Simulation summary

AuCu3-type YSn3; DFT (PBEsol); conventional cell volume 100.2 Å³; number of formula units Z 1
strontianite (SrCO3); RPBE; conventional cell volume (Z = 4) 284.2 Å³
orthorhombic MoWO5 (Pmma); DFT (PBE); conventional cell volume 172.1 Å³; number of formula units Z 2
tetragonal Ti2Nb3Cu5 (P4/mmm); r2SCAN+rVV10; conventional cell volume (Z = 1) 143.5 Å³; volume per atom 14.35 Å³